First-principles data

With r²SCAN+rVV10, we obtain for LaTe5 in P4/nmm a formation enthalpy of -0.78 eV per atom.